Computed values

When a (001)-oriented surface of Hf1 S2 [Fd-3m, no. 227] (thickness t = 7.7 Å) is calculated with HLE17, the surface IP is 7.2 eV.

We ran DFT-HSE06 on a (010)-oriented surface of Ba2 Ga1 Te5 Y1 [Cmc21, no. 36] (outermost layer YTe, subsurface Te, from the bulk band edges) and found that its surface IP is 5.3 eV.

We ran DFT-HSE06 on a (001)-oriented surface of orthorhombic Gd2TiO5 (outermost layer O, subsurface Gd, from the bulk band edges) and found that its surface IP is 6.6 eV.

When a (010)-oriented surface of As1 K3 Se3 W1 [Pnma, no. 62] is calculated with DFT-r2SCAN, the surface IP is 3.8 eV.

We ran DFT-HSE06 on a (10-1)-oriented surface of P5 Tm1 [P21/m, no. 11] (outermost layer P, subsurface TmP2, from the bulk band edges) (remark: 4f levels left out) and found that its surface IP is 5.3 eV.

We ran r2SCAN+rVV10 on a (100)-oriented surface of C7H3NO4Pb [P21/c, no. 14] (outermost layer half a layer of H, subsurface H, from the bulk band edges) and found that its surface IP is 5.5 eV.

When a (110)-oriented surface of Cl1 F3 Pd1 Rb2 [Amm2, no. 38] (thickness t = 3.5 Å) is calculated with DFT-r2SCAN, the surface IP is 5.3 eV.

We ran DFT-HSE06 on a (011)-oriented surface of Ag2 O3 Te1 [P21/c, no. 14] (outermost layer O, subsurface Te, from the bulk band edges) and found that its surface IP is 5.8 eV.

When a (100)-oriented surface of Se1 Te1 Zn2 [P-4m2, no. 115] (outermost layer ZnSe, subsurface ZnTe, from the bulk band edges) is calculated with DFT-HSE06, the surface IP is 5.8 eV.

When a sheet of ScSbSe3 is calculated with DFT (LDA) (remark: doubtful), the IP is 6.5 eV.

We ran DFT-PBEsol on a (100)-oriented surface of Al1 In2 N4 Sc1 [I-4, no. 82] (thickness t = 4.8 Å) and found that its surface IP is 4.4 eV.

When a (02-21)-oriented surface of Cu1 H1 O4 P1 [R-3, no. 148] (outermost layer O (out of CuO), subsurface H, 3 O, P, Cu (out of CuO), O, O, HPO, CuO, Cu, HPO, O, 2 O, 2 O, O, HPO, Cu, CuO, HPO, O, O and CuO, from the bulk band edges) is calculated with DFT-r2SCAN, the surface IP is 7.5 eV.